Ag2BiZnF8 (space group P2/m) was studied in DFT (r2SCAN), where its ratio of bulk to shear moduli (K/G) equals 2.15, its v_l equals 3.00 km s⁻¹, its shear wave velocity equals 1.61 km s⁻¹, its Debye-averaged speed of sound equals 1.80 km s⁻¹, its characteristic Debye temperature Θ equals 221 K and its minimum lattice thermal conductivity equals 0.59 W m-1 K-1.
Within DFT (r2SCAN), Y₃VPt₁₂ (space group P4/mmm) (remark: metallic, and in good metals electrons carry most of the heat) is found to have a ratio of bulk to shear moduli (K/G) of 2.43, a v_l of 4.29 km s⁻¹, a shear wave velocity of 2.21 km s⁻¹, a Debye-averaged speed of sound of 2.48 km s⁻¹, a characteristic Debye temperature Θ of 289 K and a minimum lattice thermal conductivity of 0.75 W m-1 K-1.
Ni₃Rh₂Ir₂ (space group C2/m) was studied in DFT (r2SCAN) (remark: metallic, and in good metals electrons carry most of the heat), where its ratio of bulk to shear moduli (K/G) equals 2.04, its v_l equals 5.52 km s⁻¹, its shear wave velocity equals 3.00 km s⁻¹, its Debye-averaged speed of sound equals 3.35 km s⁻¹, its characteristic Debye temperature Θ equals 429 K and its minimum lattice thermal conductivity equals 1.2 W m-1 K-1.
Within DFT (r2SCAN), Y₂Ir (space group Pnma) (remark: metallic, and in good metals electrons carry most of the heat) is found to have a ratio of bulk to shear moduli (K/G) of 4.36, a v_l of 3.43 km s⁻¹, a shear wave velocity of 1.44 km s⁻¹, a Debye-averaged speed of sound of 1.63 km s⁻¹, a characteristic Debye temperature Θ of 167 K and a minimum lattice thermal conductivity of 0.42 W m-1 K-1.